Calculated properties

We ran r2SCAN+rVV10 on CrSiTe3 [R-3] and found that its formation energy is -0.33 eV/atom.

When K2AgPaSe4 [P2/m] is calculated with r2SCAN+rVV10, the formation energy is -1.28 eV/atom.

We ran r2SCAN+rVV10 on HfI2Cl2 [P2/c] and found that its formation energy is -1.59 eV/atom.

When ordered ZrPtSTe1.5Se1.5 [Cm] is calculated with MS-PBEl (remark: doubtful: it includes the strain energy of another functional's geometry), the formation energy is -0.71 eV/atom.

When BaCdPuO5 [C2/c] is calculated with r2SCAN+U, the formation energy is -2.48 eV/atom.

When ordered Na0.5Li0.5MnFe2P3O12 [P1] is calculated with r2SCAN+U, the formation energy is -2.31 eV/atom.

When RhCuGa2 [I-4m2] is calculated with PET-OMat-S (machine-learned potential), the formation energy is -0.37 eV/atom.

We ran r²SCAN on IrGeP [Pmn21] and found that its formation energy is -0.54 eV/atom.

We ran r²SCAN on ordered ZnSn0.5Ge0.5P2 [I-4] and found that its formation energy is -0.28 eV/atom.

When Zn3SnSeTe3 [R3m] is calculated with GGA-PBEsol, the formation energy is -0.25 eV/atom.

We ran r²SCAN on Li3MgAu2 [P-3m1] and found that its formation energy is -0.48 eV/atom.

We ran LDA on SrHgF4 [P4/mmm] (1 + 1 superlattice) (remark: doubtful: it includes the strain energy of another functional's geometry) and found that its formation energy is -2.90 eV/atom.

We ran GGA-PBEsol on CaCdZn3Se5 [Imm2] and found that its formation energy is -0.82 eV/atom.

When inverse spinel Zn2SnO4 [P4_122] is calculated with HSE, the formation energy is -1.60 eV/atom.

When NbCr2Ni9 [P4/mmm] is calculated with r²SCAN, the formation energy is -0.07 eV/atom.

When Tl(BF4)F [P-1] is calculated with r²SCAN, the formation energy is -2.62 eV/atom.

We ran r²SCAN on W5Si2 [P4/mmm] and found that its formation energy is -0.12 eV/atom.

When CH6N5NaO3 [C2/c] is calculated with r2SCAN+rVV10, the formation energy is -0.54 eV/atom.

When Hf2MoTi2S5Se5 [Cm] is calculated with HSE (remark: doubtful: it includes the strain energy of another functional's geometry), the formation energy is -1.28 eV/atom.

We ran r2SCAN+U on Eu2Fe(BO3)2 [C2/m] and found that its formation energy is -2.78 eV/atom.

We ran HSE06+D3 on Pd4Te3I4 [P-1] and found that its formation energy is -0.34 eV/atom.

When Lu3CuO5 [P31m] is calculated with r²SCAN, the formation energy is -3.21 eV/atom.

When V2Pt3Zn [P4/mmm] is calculated with r²SCAN, the formation energy is -0.65 eV/atom.

When KLaCdBr6 [P-31c] is calculated with r2SCAN+rVV10, the formation energy is -1.76 eV/atom.